First-principles data

r2SCAN meta-GGA predicts that rhombohedral NpY3Rb3O8 in R-3m has a N_v at 300 K of 2.3e+21 per cm³, a separation of the two highest valence bands in the VBM spin channel of 0.00 eV and an absolute energy difference between the majority- and minority-spin VBMs of 2.47 eV. r2SCAN+U predicts that monoclinic FeCo7Ca12O24 in P2 has a N_v at 300 K of 2.1e+20 per cm³, a separation of the two highest valence bands in the VBM spin channel of 0.03 eV and an absolute energy difference between the majority- and minority-spin VBMs of 0.05 eV. r2SCAN meta-GGA gives hexagonal EuKO2 in P6_3/mmc a N_v at 300 K of 2e+20 per cm³, a separation of the two highest valence bands in the VBM spin channel of 0.00 eV and an absolute energy difference between the majority- and minority-spin VBMs of 1.43 eV. r2SCAN+U gives hexagonal Cr3Zn2O8 in P6_3mc a N_v at 300 K of 7.1e+20 per cm³, a separation of the two highest valence bands in the VBM spin channel of 0.00 eV and an absolute energy difference between the majority- and minority-spin VBMs of 0.60 eV.